First-principles data

Crystal & Symmetry & System & Method & Remark & Formation energy E$_f$ [eV] \\
\hline
NbLi$_5$O$_5$ & C2/c, no. 15 & neutral Li$_{\mathrm{Nb}}$ defect, 44-atom cell, from the pure elements & PET-OMat-S (machine-learned potential) & - & 11.2 \\
La$_3$PSe$_2$ & C2/m, no. 12 & neutral Se$_{\mathrm{P}}$ defect, 36-atom cell, from the pure elements & HSE & doubtful: it includes the strain energy of another functional's geometry & -0.5 \\
InSe$_3$ & P1, no. 1 & neutral Vac$_{\mathrm{In}}$ defect, In-rich & r²SCAN & - & 2.4 \\
TiRhAl5 & P4/mmm & neutral Rh vacancy, 28-atom cell, from the pure elements & GGA-PBEsol & - & 3.0 \\
CuPt-ordered In2AsP & R3m & neutral P vacancy, P-rich & r2SCAN+rVV10 & - & 3.0 \\
Ti2Pd2InGa & P-6m2 & neutral Ga-on-In antisite, 36-atom cell, from the pure elements & r²SCAN & - & -0.7 \\
ordered Ge$_{0.5}$Si$_{6.5}$C & Cm, no. 8 & neutral Vac$_{\mathrm{Si}}$ defect (site 8 of 10), 32-atom cell, from the pure elements & HSE & doubtful: it includes the strain energy of another functional's geometry & 2.1 \\
LaMg$_4$Ca$_3$ & P4/mmm, no. 123 & neutral La$_{\mathrm{Mg}}$ defect (next to 4 Ca and 4 La), 32-atom cell, from the pure elements & PET-OMAD-S (machine-learned potential) & - & -0.1 \\
AlB2-type NbB$_2$ & P6/mmm, no. 191 & neutral H$_{\mathrm{i}}$ defect, 24-atom cell, Nb-rich & SCAN & doubtful: it includes the strain energy of another functional's geometry & 2.3 \\
Co7Pd & P-6m2 & neutral Co vacancy (site 3 of 3), 24-atom cell, Co-rich & HSE & doubtful: it includes the strain energy of another functional's geometry & 0.5 \\
TaNb2MoS8 & Pmm2 & neutral S vacancy (site 2 of 4), 24-atom cell, from the pure elements & r2SCAN+SOC & doubtful: it includes the strain energy of another functional's geometry & 2.3 \\
GaIn$_2$Te$_2$Se & I4mm, no. 107 & neutral Se$_{\mathrm{Ga}}$ defect, 30-atom cell, from the pure elements & DFT-LDA & doubtful: it includes the strain energy of another functional's geometry & 0.5 \\
CuRh$_3$ & I4/mmm, no. 139 & neutral Vac$_{\mathrm{Cu}}$ defect, 32-atom cell, Cu-rich & GGA-PBEsol & - & 1.7 \\
Sn$_2$NbHfS$_8$ & - & neutral Vac$_{\mathrm{Sn}}$ defect (site 2 of 2) in a sheet, 36-atom cell, from the pure elements & PET-OMat-S (machine-learned potential) & - & 3.4 \\
Cs$_2$SbOF$_5$ & I4mm, no. 107 & neutral Vac$_{\mathrm{Cs}}$ defect, 36-atom cell, from the pure elements & r²SCAN & - & 5.7 \\
CuMn2Ge2 & Pmma & neutral Cu interstitial, 30-atom cell, from the pure elements & HSE & doubtful: it includes the strain energy of another functional's geometry & 0.0 \\